## GdPoI (space group Pmmn, No. 59)
r2SCAN+rVV10 results
mean energy of the filled iodine 5p states measured from the valence band edge: -2.48 eV

## NaHgIF2 (space group P21/m)
r2SCAN+rVV10 results
calculated direct gap E$_{g}$,dir with spin-orbit coupling included: 1.83 eV

## Sb2O2ClF (space group P-1)
rev-vdW-DF2 results
atomic volume: 19 Å^3/atom

## Zr$_{3}$Al$_{4}$C$_{6}$ (space group R-3m, No. 166), n-type carriers
HSE06 + SOC results
thermoelectric power (TEP) at 900 K with doping of 1e+18 per cubic centimetre: -1 μV/K
thermoelectric power (TEP) at 900 K with doping of 1e+19 per cubic centimetre: -1 μV/K
thermoelectric power (TEP) at 900 K with doping of 1e+21 per cubic centimetre: -4 μV/K

## Rb2HgBe2Br6 (space group P-1)
HSE results
calculated band gap: 5.0 eV

## HfGeO$_{4}$ (space group I4$_{1}$/a, No. 88), temperature: 300, grain: 20
Boltzmann equation in PET-MAD, on a structure that the potential relaxed and DFT didn't results
average κ$_{L}$ at 300 K (MLIP, BTE): 11.97 W/(m·K)
largest eigenvalue of the κ$_{l}$ tensor at 300 K (MLIP + BTE): 13.72 W/(m·K)
smallest eigenvalue of κ$_{lat}$ (ML potential, phonon BTE, T = 300 K): 8.47 W/(m·K)
κ$_{L}$,max/κ$_{L}$,min at 300 K (MLIP, BTE): 1.62
orientation-averaged phonon thermal conductivity at 300 K excluding phonon-isotope scattering (BTE with MLIP force constants): 12.10 W/(m·K)
mode-averaged relative phonon linewidth ⟨Γ/ω⟩ (MLFF + BTE, 300 K): 1.13 %

## ZrTa$_{2}$Si (space group Cmcm, No. 63)
r²SCAN results
unscreened Drude plasma energy: 3.15 eV
minimum unscreened ħω_p over polarizations: 2.77 eV
energy of the lowest plasmon mode: 19.00 eV
absorptance averaged over the solar spectrum in the opaque limit: 44 %
visible transmittance T$_{vis}$ at a film thickness of 10 nm: 22 %
spectral extent of optical hyperbolicity: 0.00 eV

## Ta$_{2}$AuAl (101) (space group I4/mmm, No. 139), a half-occupied layer of Au termination above Ta
r²SCAN results
outward relaxation of surface Au atoms relative to the slab center: -0.22 angstrom